We ran DFT-PBEsol on RuCoNiAl6 (P3m1, No. 156) and found that its unit cell volume is 138.0 Å³ and its number of atoms in the cell is 9.
When CoB (Pnma, No. 62) is calculated with DFT-r2SCAN, the cell volume is 60.40 Å³ and the number of formula units Z is 4.
When TiTa3C2 (P21/c, No. 14) is calculated with DFT-r2SCAN, the unit-cell volume (24 atoms) is 326.6 Å³.
We ran DFT-HSE06 on CaAuAlSi2 (I-4m2, No. 119) and found that its unit cell volume is 187.3 Å³ and its number of formula units Z is 2.